| crystal | theory | a-axis CTE at room temperature [10⁻⁶/K] | axial thermal expansivity (1/b)(db/dT) at room temperature [10⁻⁶/K] | axial thermal expansivity α_c at room temperature [10⁻⁶/K] | experiment |
|---|---|---|---|---|---|
| C49 HfSi2 | r²SCAN | 10.1 | 9.2 | 6.7 | linear thermal expansion coefficient = 8.6 10⁻⁶/K (298 K) |